Calculated properties

r²SCAN+rVV10 predicts that CuAgBr6 [P-1] has an Ag 4d orbital occupancy per atom of 9.6, an occupied Ag 4d band centre relative to the VBM of -3.65 eV, a Cu 3d orbital occupancy per atom of 9.5, an occupied Cu 3d band centre relative to the VBM of -2.43 eV, a Br 4p orbital occupancy per atom of 5.2 and an occupied Br 4p band centre relative to the VBM of -2.64 eV.
r²SCAN predicts that NbEu3O6 [P21/c] has an O 2p orbital occupancy per atom of 4.8 and an occupied O 2p band centre relative to the VBM of -4.57 eV.